Computed values

AlSc$_6$Zr (Cmmm, no. 65); r²SCAN; total spin moment: 0.00 μB/formula unit